{"formula": "scandium copper sulfide (Sc3CuS)", "sg": "No. 63", "xc": "r2SCAN meta-GGA", "bulk modulus B0 [GPa]": 86}
{"formula": "CaLaNi2Si4", "sg": "Amm2", "case": "+3% biaxial strain in the (100) plane", "xc": "r2SCAN meta-GGA", "minimum optical phonon frequency ω_min at the Γ point (imaginary modes negative) [cm-1]": 93.41}
{"formula": "C22H34O4", "sg": "No. 2", "xc": "r2SCAN+rVV10 shifted to the HSE06 gap", "direct optical absorption onset E_onset at 1 μm⁻¹ [eV]": 6.04, "calculated absorption edge offset above Eg [eV]": 0.09, "direct optical absorption onset E_onset at 10 μm⁻¹ [eV]": 6.58, "α at 589 nm (direct transitions only) [per μm]": 0.00, "ideal solar cell efficiency η (thickness L = 0.5 μm, direct absorption) [%]": 0.0}
{"formula": "MgRh3C", "sg": "Pm-3m", "xc": "r2SCAN meta-GGA", "bulk modulus B0 [GPa]": 218}